compound, symmetry, method, result
ordered Zn0.25Hg0.75Se, Amm2, PET-MAD-S 1.6 (machine-learned potential), unit-cell volume 469.9 Å³; number of atoms in the cell 16
KAg3HgC6N6, P312, SevenNet-0 (machine-learned potential), unit-cell volume (17 atoms) 370.1 Å³
Nb4GaC2P, P-6m2, TM, unit-cell volume (Z = 1) 110.9 Å³
CsNbHg6P13, P-3, r²SCAN+rVV10, unit-cell volume 994.6 Å³; number of atoms in the cell 42
Cu3In3Ga2P2S6, Cm, r²SCAN+rVV10, unit-cell volume 1327 Å³; number of formula units Z 4
moganite (SiO2), C2/c, non-SCC DFTB (tight binding), unit-cell volume (Z = 12) 451.9 Å³
Ca7Al4Ge6, Amm2, r2SCAN meta-GGA, unit-cell volume 822.5 Å³; number of atoms in the cell 34; volume per atom 24.19 Å³
zinc-blende SiGe, F-43m, PET-OMAD-S (machine-learned potential), unit-cell volume (8 atoms) 169.6 Å³
C30H40S2, P-1, r²SCAN+rVV10, unit-cell volume (Z = 1) 605.5 Å³
SrHfFe2Ga10, Pmmm, DFT (PBE), unit-cell volume (Z = 1) 247.5 Å³
MoNi, P2_1/m, PET-OMat-S (machine-learned potential), unit-cell volume 52.45 Å³; number of atoms in the cell 4
LuMn2O5(OH), Cm, r2SCAN meta-GGA, unit-cell volume (Z = 2) 198.4 Å³